Simulation summary

Mn2KRb3Cl8 (space group P-3m1) was studied in r2SCAN+U+rVV10, where its DOS effective mass m_d* of the conduction band equals 0.51 m₀, its electron effective density of states (Nc) at room temperature equals 9.2e+18 cm⁻³, its spacing of the two lowest conduction bands in the spin channel of the CBM equals 0.54 eV, its effective mass of a hole (m*_h) equals 8.8 m₀, its density of states effective mass of holes equals 13 m₀ and its effective density of states for holes at room temperature equals 1.1e+21 cm⁻³.

Within r2SCAN+rVV10, Pu2RbSbS8 (space group Cm) is found to have a DOS effective mass m_d* of the conduction band of 11 m₀, an electron effective density of states (Nc) at room temperature of 8.8e+20 cm⁻³, a spacing of the two lowest conduction bands in the spin channel of the CBM of 0.03 eV, a separation between the spin-up and spin-down conduction band minima of 1.24 eV, an effective mass of a hole (m*_h) of 1.4 m₀ and a density of states effective mass of holes of 1.5 m₀.

Within r2SCAN meta-GGA, AlIn2ScO6 (space group R3) is found to have a DOS effective mass m_d* of the conduction band of 0.35 m₀, an electron effective density of states (Nc) at room temperature of 5.2e+18 cm⁻³, a ΔE to next CB of 2.20 eV, an effective mass of a hole (m*_h) of 3.4 m₀, a density of states effective mass of holes of 8.8 m₀ and an effective density of states for holes at room temperature of 6.6e+20 cm⁻³.

Within r2SCAN+U, Co2K6O7 (space group P21/c) is found to have a DOS effective mass m_d* of the conduction band of 18 m₀, an electron effective density of states (Nc) at room temperature of 1.9e+21 cm⁻³, a spacing of the two lowest conduction bands in the spin channel of the CBM of 0.00 eV, an effective mass of a hole (m*_h) of 20 m₀, a density of states effective mass of holes of 12 m₀ and an effective density of states for holes at room temperature of 1e+21 cm⁻³.

potassium vanadyl phosphate (space group P212121) was studied in r2SCAN+U, where its DOS effective mass m_d* of the conduction band equals 11 m₀, its electron effective density of states (Nc) at room temperature equals 9.5e+20 cm⁻³, its spacing of the two lowest conduction bands in the spin channel of the CBM equals 0.00 eV, its separation between the spin-up and spin-down conduction band minima equals 0.66 eV, its effective mass of a hole (m*_h) equals 31 m₀ and its density of states effective mass of holes equals 13 m₀.

indium(III) hydroxide (space group R-3) was studied in r2SCAN meta-GGA, where its DOS effective mass m_d* of the conduction band equals 0.36 m₀, its electron effective density of states (Nc) at room temperature equals 5.5e+18 cm⁻³, its ΔE to next CB equals 4.15 eV, its effective mass of a hole (m*_h) equals 2.5 m₀, its density of states effective mass of holes equals 4.9 m₀ and its effective density of states for holes at room temperature equals 2.7e+20 cm⁻³.

Sn2In2RbBr7 (space group Imm2) was studied in r2SCAN+rVV10, where its DOS effective mass m_d* of the conduction band equals 1.2 m₀, its electron effective density of states (Nc) at room temperature equals 3.1e+19 cm⁻³, its ΔE to next CB equals 0.04 eV, its effective mass of a hole (m*_h) equals 0.46 m₀, its density of states effective mass of holes equals 1.7 m₀ and its effective density of states for holes at room temperature equals 5.8e+19 cm⁻³.

ZrGaRbBr6 (space group P-31c) was studied in r2SCAN+rVV10, where its DOS effective mass m_d* of the conduction band equals 21 m₀, its electron effective density of states (Nc) at room temperature equals 2.4e+21 cm⁻³, its ΔE to next CB equals 0.00 eV, its effective mass of a hole (m*_h) equals 11 m₀, its density of states effective mass of holes equals 18 m₀ and its effective density of states for holes at room temperature equals 1.8e+21 cm⁻³.

Within r2SCAN meta-GGA, IrSm2K2O7 (space group R-3c) is found to have a DOS effective mass m_d* of the conduction band of 5.5 m₀, an electron effective density of states (Nc) at room temperature of 3.2e+20 cm⁻³, a spacing of the two lowest conduction bands in the spin channel of the CBM of 0.00 eV, an effective mass of a hole (m*_h) of 11 m₀, a density of states effective mass of holes of 13 m₀ and an effective density of states for holes at room temperature of 1.2e+21 cm⁻³.

VOF2 (space group P1) was studied in r2SCAN+U, where its DOS effective mass m_d* of the conduction band equals 9.0 m₀, its electron effective density of states (Nc) at room temperature equals 6.7e+20 cm⁻³, its spacing of the two lowest conduction bands in the spin channel of the CBM equals 0.05 eV, its effective mass of a hole (m*_h) equals 6.9 m₀, its density of states effective mass of holes equals 8.3 m₀ and its effective density of states for holes at room temperature equals 6e+20 cm⁻³.

Within r2SCAN+rVV10, GaInCu2Te4 (space group I-42m) is found to have a DOS effective mass m_d* of the conduction band of 0.27 m₀, an electron effective density of states (Nc) at room temperature of 3.6e+18 cm⁻³, a ΔE to next CB of 1.30 eV, an effective mass of a hole (m*_h) of 0.46 m₀, a density of states effective mass of holes of 1.1 m₀ and an effective density of states for holes at room temperature of 3e+19 cm⁻³.

strontium hexagallate (space group P63mc) was studied in r2SCAN meta-GGA, where its DOS effective mass m_d* of the conduction band equals 0.28 m₀, its electron effective density of states (Nc) at room temperature equals 3.8e+18 cm⁻³, its ΔE to next CB equals 0.29 eV, its effective mass of a hole (m*_h) equals 2.9 m₀, its density of states effective mass of holes equals 3.2 m₀ and its effective density of states for holes at room temperature equals 1.4e+20 cm⁻³.

Sn2CaS3 (space group P-3m1) was studied in r2SCAN meta-GGA, where its DOS effective mass m_d* of the conduction band equals 0.27 m₀, its electron effective density of states (Nc) at room temperature equals 3.6e+18 cm⁻³, its ΔE to next CB equals 1.11 eV, its effective mass of a hole (m*_h) equals 0.24 m₀, its density of states effective mass of holes equals 0.22 m₀ and its effective density of states for holes at room temperature equals 2.6e+18 cm⁻³.

Within r2SCAN+rVV10, HfUBaS6 (space group P-31c) is found to have a DOS effective mass m_d* of the conduction band of 22 m₀, an electron effective density of states (Nc) at room temperature of 2.6e+21 cm⁻³, a ΔE to next CB of 0.00 eV, an effective mass of a hole (m*_h) of 1.6 m₀, a density of states effective mass of holes of 2.0 m₀ and an effective density of states for holes at room temperature of 7.2e+19 cm⁻³.

Within r2SCAN meta-GGA, PdK2H6 (space group Fm-3m) is found to have a DOS effective mass m_d* of the conduction band of 1.2 m₀, an electron effective density of states (Nc) at room temperature of 3.5e+19 cm⁻³, a ΔE to next CB of 2.46 eV, an effective mass of a hole (m*_h) of 4.0 m₀, a density of states effective mass of holes of 23 m₀ and an effective density of states for holes at room temperature of 2.7e+21 cm⁻³.

Within r2SCAN meta-GGA, Nb3ScSe6 (space group P63/mcm) is found to have a DOS effective mass m_d* of the conduction band of 1.1 m₀, an electron effective density of states (Nc) at room temperature of 2.9e+19 cm⁻³, a ΔE to next CB of 0.38 eV, an effective mass of a hole (m*_h) of 0.40 m₀, a density of states effective mass of holes of 0.38 m₀ and an effective density of states for holes at room temperature of 5.9e+18 cm⁻³.